Formula & Theory & Result \\
\hline
cubic ScPt3(100)/anti-K2NiF4-type Ca4P2O(001) & r2SCAN+rVV10 & minimum atom–atom distance between film and substrate 2.50 Å; interface dipole potential 2.89 eV \\
monoclinic Ta2Te3(20-1)/rhombohedral NaErS2(0001) & r2SCAN+rVV10 & minimum atom–atom distance between film and substrate 3.12 Å; interface dipole potential 1.42 eV \\
hexagonal AuSn(0001)/cubic Laves phase MgCu2(111) & r2SCAN+rVV10 & minimum atom–atom distance between film and substrate 2.54 Å \\
Im-3m Nb(110) on P2/c YTaO4(010) & r2SCAN+rVV10 & minimum atom–atom distance between film and substrate 2.16 Å; interface dipole potential 0.438 eV \\
L12 NbRh3(110)/cubic GaSb(110), coincidence cell 2 & r2SCAN+rVV10 & minimum atom–atom distance between film and substrate 2.33 Å \\
hexagonal MoP(10-10)/tetragonal Pb2ZrTiO6(100) [perovskite (110)] & r2SCAN+rVV10 & minimum atom–atom distance between film and substrate 1.60 Å; interface dipole potential 1.67 eV \\
Fm-3m AcH2(111) on Pnma BaCu2S2(101) & r2SCAN+rVV10 & minimum atom–atom distance between film and substrate 2.89 Å; interface dipole potential -0.742 eV \\
MAX-phase Zr2InN(0001)/cubic ZnSe2(110) & r2SCAN+rVV10 & minimum atom–atom distance between film and substrate 2.63 Å; interface dipole potential 0.15 eV \\
δ-TaNi3(010)/cubic InP(110) & r2SCAN+rVV10 & minimum atom–atom distance between film and substrate 2.13 Å; interface dipole potential 0.14 eV \\
orthorhombic KAs(001)/cubic Si(111) & r2SCAN+rVV10 & minimum atom–atom distance between film and substrate 2.61 Å \\
P6/mmm ZrB2(10-11) on Pnma BaCl2(001) & r2SCAN+rVV10 & minimum atom–atom distance between film and substrate 2.04 Å; interface dipole potential 1.74 eV \\
cubic LaPb3(110)/distorted antiperovskite Ca3AsN(100) & r2SCAN+rVV10 & minimum atom–atom distance between film and substrate 2.35 Å; interface dipole potential 2.37 eV \\
B2 NdZn(100)/orthorhombic Bi2S3(100) & r2SCAN+rVV10 & minimum atom–atom distance between film and substrate 2.25 Å; interface dipole potential 0.0890 eV \\
wurtzite-kesterite Ag2ZnSiS4(010)/cubic Si(111) & r2SCAN+rVV10 & minimum atom–atom distance between film and substrate 2.29 Å \\
I41/amd Sn(100) on Cmc21 Si2N2O(100) & r2SCAN+rVV10 & minimum atom–atom distance between film and substrate 2.06 Å \\
cubic Mo3Si(111)/trigonal BaMg2P2(0001) & r2SCAN+rVV10 & minimum atom–atom distance between film and substrate 2.50 Å; interface dipole potential 1.23 eV \\
tetragonal FePd(100)/palmierite-type Ba3P2O8(01-15), coincidence cell 2 & r2SCAN+rVV10 & minimum atom–atom distance between film and substrate 2.05 Å; interface dipole potential 1.27 eV \\
hexagonal NbSe2(0001)/NaCl-type KH(100) & r2SCAN+rVV10 & minimum atom–atom distance between film and substrate 3.32 Å; interface dipole potential 1.88 eV \\
Cmcm ZrSi2(010) on Fm-3m BaTe(100) & r2SCAN+rVV10 & minimum atom–atom distance between film and substrate 3.02 Å \\
Cmcm CaAg(010) on R-3 CaMgC2O6(10-14) & r2SCAN+rVV10 & minimum atom–atom distance between film and substrate 2.34 Å; interface dipole potential 0.472 eV \\
tetragonal Hf3Te2(001)/orthorhombic Sr3As4(110) & r2SCAN+rVV10 & minimum atom–atom distance between film and substrate 2.94 Å; interface dipole potential 0.641 eV \\
hexagonal Nd(0001)/rhombohedral RbTmS2(10-14) & r2SCAN+rVV10 & minimum atom–atom distance between film and substrate 2.81 Å; interface dipole potential 1.16 eV \\
tetragonal TiAl(110)/tetragonal GeO2(100) & r2SCAN+rVV10 & minimum atom–atom distance between film and substrate 1.81 Å; interface dipole potential -1.50 eV \\
hexagonal V2AlC(0001)/hexagonal SrIn2P2(0001) & r2SCAN+rVV10 & minimum atom–atom distance between film and substrate 2.68 Å; interface dipole potential 0.48 eV \\
cubic AuZn(110)/cubic SrS(100) & r2SCAN+rVV10 & minimum atom–atom distance between film and substrate 2.41 Å; interface dipole potential 1.50 eV \\
cubic Laves phase MgCu2(100)/cubic SrF2(111) & r2SCAN+rVV10 & minimum atom–atom distance between film and substrate 1.98 Å; interface dipole potential 1.42 eV \\
hexagonal Ti2AlC(0001)/orthorhombic GeSe(100) & r2SCAN+rVV10 & minimum atom–atom distance between film and substrate 2.46 Å; interface dipole potential 1.13 eV \\
TiSi2(111) (Fddd)/orthorhombic RuGa2(111) & r2SCAN+rVV10 & minimum atom–atom distance between film and substrate 2.43 Å; interface dipole potential 0.31 eV \\
face-centered cubic Au(111)/rhombohedral Y6WO12(10-11) & r2SCAN+rVV10 & minimum atom–atom distance between film and substrate 2.25 Å; interface dipole potential 1.16 eV \\
body-centered cubic Na(110)/cubic In2O3(110) & r2SCAN+rVV10 & minimum atom–atom distance between film and substrate 2.14 Å; interface dipole potential -1.08 eV \\
cubic TmAu(110)/trirutile MgSb2O6(001) & r2SCAN+rVV10 & minimum atom–atom distance between film and substrate 2.02 Å; interface dipole potential -1.62 eV \\
Pm-3m Ba3SnO(111) on C2/c ZrMo2O8(20-1) & r2SCAN+rVV10 & minimum atom–atom distance between film and substrate 2.29 Å; interface dipole potential -2.95 eV \\